DFT results

tetragonal Nb<sub>2</sub>MoSe [P4/nmm, #129] by DFT (PBEsol) → ρ 8.50 g/cm^3, energy relative to competing phases 99 meV/atom, total DOS at the Fermi energy 0.79 per eV per atom
Na2AgIn2 [R-3m] by r2SCAN meta-GGA → ρ 5.60 g/cm^3, energy relative to competing phases 74 meV/atom, cohesive energy of the solid 2.10 eV per atom, total DOS at the Fermi energy 0.24 per eV per atom
double perovskite Ca2FeMoO6 by r²SCAN+U → ρ 4.66 g/cm^3, energy relative to competing phases 15 meV/atom
tetragonal Cu<sub>3</sub>VO<sub>4</sub> [I-42m, #121] by r2SCAN meta-GGA → ρ 5.53 g/cm^3, energy relative to competing phases 50 meV/atom, cohesive energy of the solid 4.79 eV per atom
tetragonal La<sub>2</sub>MgPt<sub>4</sub>Sn<sub>3</sub> [P-4m2, #115] by r2SCAN meta-GGA → ρ 10.6 g/cm^3
amorphous Fe87P13 by r2SCAN meta-GGA (remark: a learned potential made the glass) → mass density 7.27 g/cm^3
double perovskite Sr<sub>2</sub>AlTaO<sub>6</sub> [Fm-3m, #225], under biaxial strain of +1.5% in the (110) plane by r2SCAN meta-GGA → ρ 6.581 g/cm^3, mean NN distance 2.096 Å, minimum distance from Al to its nearest neighbors 1.919 Å, longest Al bond length in the first coordination shell 1.954 Å, perpendicular strain ε<sub>⊥</sub> along the (110) normal -0.863 %
monoclinic La<sub>3</sub>YSc<sub>4</sub>O<sub>12</sub> [Pm, #6] by r2SCAN meta-GGA → ρ 5.57 g/cm^3, energy relative to competing phases 13 meV/atom, cohesive energy of the solid 7.13 eV per atom
amorphous 73.9Al<sub>2</sub>O<sub>3</sub>–26.1SiO<sub>2</sub> (mol%) by r²SCAN+rVV10 (remark: a learned potential made the glass) → mass density 3.058 g/cm^3, tensile modulus 140.975 GPa, average cation coordination 4.538, avg. bond length 1.789 Å, ΔE<sub>f</sub> -3.167 eV per atom
rhombohedral CaLaBiHfO<sub>6</sub> [R3, #146] by r2SCAN meta-GGA → ρ 7.40 g/cm^3, energy relative to competing phases 79 meV/atom, cohesive energy of the solid 6.19 eV per atom
orthorhombic ordered Ga<sub>0.75</sub>Al<sub>0.25</sub>N [Cmc2<sub>1</sub>, #36] by r²SCAN+rVV10 → ρ 5.48 g/cm^3, energy relative to competing phases 3 meV/atom, cohesive energy of the solid 4.95 eV per atom
ZnBeSe2 [I-42d] by r²SCAN+rVV10 → ρ 4.93 g/cm^3, energy relative to competing phases 9 meV/atom, cohesive energy of the solid 3.62 eV per atom
skutterudite CoAs<sub>3</sub> by r²SCAN+rVV10 → ρ 6.91 g/cm^3, energy relative to competing phases -74 meV/atom, cohesive energy of the solid 3.84 eV per atom; vs measured: density = 6.73 g/cm³ (skutterudite)
amorphous 67.1SiO<sub>2</sub>–22Y<sub>2</sub>O<sub>3</sub>–11MgO (mol%) by r²SCAN+rVV10 (remark: a learned potential made the glass) → mass density 3.59 g/cm^3
KTiO(NO3)3 [P21] by r²SCAN+rVV10 → ρ 2.43 g/cm^3, energy relative to competing phases 15 meV/atom, cohesive energy of the solid 4.40 eV per atom
CaTl2Bi2 [P63/mmc] by r2SCAN meta-GGA → ρ 7.879 g/cm^3, mean NN distance 3.069 Å, unit-cell edge length a 4.742 Å, c 18.76 Å, ⟨d⟩ from the Tl site to its 4 NNs 3.036 Å